First-principles data

At the r²SCAN level, Cu2Ca (Imma, orthorhombic) shows a DOS(EF) of 0.36 per eV per atom.
According to r²SCAN, InRhNiHf (F-43m, cubic) has a DOS(EF) of 0.44 per eV per atom.
At the r²SCAN level, ZnCu2Ni5 (I4/mmm, tetragonal) shows a DOS(EF) of 0.69 per eV per atom.
At the r²SCAN level, Y5Sn3S (P63/mcm) shows a DOS(EF) of 0.47 per eV per atom.
According to r²SCAN, Pd3La2Ca (P4/mmm, tetragonal) has a DOS(EF) of 0.55 per eV per atom.
At the r²SCAN level, Au7La3Ge4 (C2/m, monoclinic) shows a DOS(EF) of 0.35 per eV per atom.